Computed values

## NaTbP<sub>2</sub>S<sub>6</sub> [P-1, #2]
DFT-r2SCAN results
shear modulus: 16.6 GPa
Young's modulus: 42.0 GPa
Poisson ratio: 0.26
density: 3.18 g/cm³
hydrostatic bulk modulus: 28.2 GPa
universal anisotropy index: 0.60

## ZnNiOS [P6<sub>3</sub>mc, #186]
DFT-r2SCAN results
shear modulus: 45.3 GPa
Young's modulus: 120 GPa
Poisson ratio: 0.32
density: 5.22 g/cm³
hydrostatic bulk modulus: 113 GPa
universal anisotropy index: 0.30

## LaY<sub>5</sub>Cu<sub>4</sub> [P4/mmm, #123]
DFT-r2SCAN results
shear modulus: 30.9 GPa
Young's modulus: 78.4 GPa
Poisson ratio: 0.27
density: 5.86 g/cm³
hydrostatic bulk modulus: 56.5 GPa
universal anisotropy index: 0.02

## Nd2Pt2O7 [Fd-3m]
DFT-r2SCAN results
shear modulus: 88.9 GPa
Young's modulus: 233 GPa